PBEsol+DMFT run on cubic AuFe4Ti (F-43m) finished: electronic heat capacity coefficient γ = 182.70 mJ/(mol K²)
PBEsol+DMFT run on cubic SnCoSi (F-43m) finished: electronic heat capacity coefficient γ = 4.056 mJ/(mol K²)
r2SCAN meta-GGA run on Ca4Hg3Sb (I4/mmm) finished: energy above hull = 24 meV/atom, cohesive energy = 2.29 eV/atom, states at Fermi level = 0.34 per eV per atom, unenhanced Sommerfeld coefficient = 6.32 mJ/(mol K²), density = 6.76 g/cm³, formation energy with spin-orbit coupling = -0.798 eV/atom
PBEsol+DMFT run on Sc3NiAl3Si2 (P-62m) finished: electronic heat capacity coefficient γ = 9.891 mJ/(mol K²)
r2SCAN meta-GGA run on hexagonal TiZr5 (P-62m) finished: energy above hull = 37 meV/atom, cohesive energy = 5.49 eV/atom, states at Fermi level = 0.61 per eV per atom, unenhanced Sommerfeld coefficient = 8.58 mJ/(mol K²), density = 6.21 g/cm³
r2SCAN meta-GGA run on monoclinic CuSc2Ge (P21/m) finished: energy above hull = 67 meV/atom, cohesive energy = 4.58 eV/atom, states at Fermi level = 0.60 per eV per atom, unenhanced Sommerfeld coefficient = 5.68 mJ/(mol K²), density = 5.10 g/cm³
r²SCAN+rVV10 run on orthorhombic AgCsCl2 finished: isochoric heat capacity (50 K) = 56.0 J/(mol K), isochoric heat capacity (100 K) = 81.2 J/(mol K), isochoric heat capacity (200 K) = 94.4 J/(mol K), isochoric heat capacity (298 K) = 97.2 J/(mol K), isochoric heat capacity (600 K) = 99.2 J/(mol K), isochoric heat capacity (1000 K) = 99.6 J/(mol K)
r2SCAN meta-GGA run on Mg3In3Ga2 (C2/m) finished: energy above hull = 81 meV/atom, cohesive energy = 2.31 eV/atom, states at Fermi level = 0.38 per eV per atom, unenhanced Sommerfeld coefficient = 7.12 mJ/(mol K²), density = 5.35 g/cm³
r2SCAN meta-GGA run on orthorhombic PtPd2Te2 (Ibam) finished: energy above hull = 78 meV/atom, cohesive energy = 3.97 eV/atom, states at Fermi level = 0.66 per eV per atom, unenhanced Sommerfeld coefficient = 7.75 mJ/(mol K²), density = 10.97 g/cm³, formation energy with spin-orbit coupling = -0.266 eV/atom
r²SCAN+rVV10 run on trigonal La3P2Se (P-3m1) finished: energy above hull = 0.0 meV/atom, cohesive energy = 5.79 eV/atom, states at Fermi level = 0.26 per eV per atom, unenhanced Sommerfeld coefficient = 3.72 mJ/(mol K²), density = 5.55 g/cm³
r2SCAN meta-GGA run on YSc3Pt4 (P4/mmm) finished: energy above hull = 58 meV/atom, cohesive energy = 6.14 eV/atom, states at Fermi level = 0.54 per eV per atom, unenhanced Sommerfeld coefficient = 10.08 mJ/(mol K²), density = 11.21 g/cm³, formation energy with spin-orbit coupling = -1.245 eV/atom
r2SCAN meta-GGA run on CrFeP (Pnma) finished: isochoric heat capacity (50 K) = 4.5 J/(mol K), isochoric heat capacity (100 K) = 24.3 J/(mol K), isochoric heat capacity (200 K) = 51.9 J/(mol K), isochoric heat capacity (298 K) = 62.7 J/(mol K), isochoric heat capacity (600 K) = 71.4 J/(mol K), isochoric heat capacity (1000 K) = 73.5 J/(mol K)
PBEsol+DMFT run on orthorhombic VTa5 (Cmmm), (010) biaxial strain, ε = +1.5% finished: electronic heat capacity coefficient γ = 25.122 mJ/(mol K²)
PBEsol+DMFT run on rhombohedral Al4Cu2Fe (R-3m), (11-20) surface, 10.2 Å thin film finished: electronic heat capacity coefficient γ = 12.817 mJ/(mol K²)
r²SCAN, harmonic run on ErCu4Ge2 (P42/mnm) finished: vibrational entropy at 298 K by r2SCAN = 251.3 J/(mol K), highest phonon at Γ without the LO shift by r2SCAN = 250 cm⁻¹, most imaginary phonon (negative, or 0 if there is none) by r2SCAN = 0 cm⁻¹, lowest optical phonon at Γ (negative if imaginary) by r2SCAN = 67 cm⁻¹, mean phonon frequency by r2SCAN = 149 cm⁻¹, zero-point energy by r2SCAN = 27.6 meV per atom
PBEsol+DMFT run on rhombohedral VMgN2 (R-3m) finished: electronic heat capacity coefficient γ = 10.180 mJ/(mol K²)
r2SCAN meta-GGA run on double perovskite MoCaSr2O6 finished: isochoric heat capacity (50 K) = 39 J/(mol K), isochoric heat capacity (100 K) = 95 J/(mol K), isochoric heat capacity (200 K) = 166 J/(mol K), isochoric heat capacity (298 K) = 201 J/(mol K), isochoric heat capacity (600 K) = 235 J/(mol K), isochoric heat capacity (1000 K) = 244 J/(mol K)
r2SCAN meta-GGA run on tetragonal In5NiCo4 (P4/mmm) finished: energy above hull = 183 meV/atom, cohesive energy = 3.44 eV/atom, states at Fermi level = 0.50 per eV per atom, unenhanced Sommerfeld coefficient = 11.8 mJ/(mol K²), density = 9.51 g/cm³
r2SCAN meta-GGA run on monoclinic Pd2RhSr6 (P21/c) finished: energy above hull = 44 meV/atom, cohesive energy = 3.05 eV/atom, states at Fermi level = 0.57 per eV per atom, unenhanced Sommerfeld coefficient = 12.15 mJ/(mol K²), density = 4.40 g/cm³
PBEsol+DMFT run on tetragonal NiRbSe2 (I-4m2) finished: electronic heat capacity coefficient γ = 8.196 mJ/(mol K²)
r2SCAN meta-GGA run on monoclinic silver fluorosilicate (Ag2SiF6) (C2/m) finished: vibrational entropy (50 K) = 47.7 J/(mol K), vibrational entropy (100 K) = 104.4 J/(mol K), vibrational entropy (200 K) = 189.9 J/(mol K), vibrational entropy (298 K) = 255.6 J/(mol K), vibrational entropy (600 K) = 393.3 J/(mol K), vibrational entropy (1000 K) = 504.0 J/(mol K)
PBEsol+DMFT run on NiAl4 (I4/mmm) finished: electronic heat capacity coefficient γ = 4.040 mJ/(mol K²)
r2SCAN meta-GGA run on orthorhombic TiU2S5 (Pnma) finished: energy above hull = 50 meV/atom, cohesive energy = 5.57 eV/atom, states at Fermi level = 0.23 per eV per atom, unenhanced Sommerfeld coefficient = 4.32 mJ/(mol K²), density = 7.18 g/cm³, formation energy with spin-orbit coupling = -1.753 eV/atom
r2SCAN meta-GGA run on monoclinic AlZn4Ag7 (C2/m) finished: energy above hull = 30 meV/atom, cohesive energy = 2.49 eV/atom, states at Fermi level = 0.24 per eV per atom, unenhanced Sommerfeld coefficient = 7.0 mJ/(mol K²), density = 9.06 g/cm³